Calculated properties

With r2SCAN+rVV10, we obtain for UOF4 [R3m] a ρ of 5.79 g cm⁻³, a formation energy ΔE_cp relative to the most competing phases of 35 meV/atom and a cohesive energy per atom of 5.52 eV/atom. Calculations on tetragonal Ti2NbH2 [I4/mmm] with DFT-r2SCAN yield a ρ of 5.64 g cm⁻³, a formation energy ΔE_cp relative to the most competing phases of 99 meV/atom, a cohesive energy per atom of 4.33 eV/atom and a D(E_F) of 0.98 per eV per atom. With r2SCAN+U, we obtain for VO [Pbcm] a ρ of 5.57 g cm⁻³ and a formation energy ΔE_cp relative to the most competing phases of 363 meV/atom. Measurements on VO (rock salt, Fm-3m) find a density of 5.55 g/cm³ (298.15 K, highly defective lattice, about 15% below X-ray density, pyknometry). With DFT-PBEsol, we obtain for cubic NaLi2As [Fm-3m] a ρ of 2.857 g cm⁻³, a ⟨d_NN⟩ of 2.764 Å, a lattice parameter a of 6.382 Å and an average distance from the As site to its 8 nearest neighbors of 2.764 Å.